Computed values

DFT (r2SCAN) predicts that Ba2CrRuO6 (R-3m) has a cell volume V (hexagonal axes, 60 atoms) of 793.8 Å³.

DFT (r2SCAN) predicts that hexagonal Y10RhAl3 (P63/mmc, no. 194) has a cell volume V (Z = 2) of 772.8 Å³ and a volume per atom of 27.60 Å³.

PET-OMat-S (machine-learned potential) gives orthorhombic InAlSbP (Pmm2, no. 25) a cell volume V (4 atoms) of 112.0 Å³.

DFT (r2SCAN) gives tetragonal Hf4CoNi (I422, no. 97) a cell volume V of 214.8 Å³, a number of formula units Z of 2 and a volume per atom of 17.90 Å³.

r2SCAN+D3(BJ) gives CsCl-type CsI (Pm-3m) a cell volume V of 95.22 Å³ and a number of formula units Z of 1.

DFT (PBEsol) gives orthorhombic BaO4Br2 (Ccce, no. 68) a cell volume V of 529.0 Å³ and a number of formula units Z of 4.

r2SCAN+rVV10 predicts that C18H10S2 (P21/c) has a cell volume V of 613.8 Å³ and a number of atoms in the cell of 60.

DFT (PBEsol) gives CuZr2Sb3 (P-4m2) a cell volume V of 128.4 Å³ and a number of atoms in the cell of 6.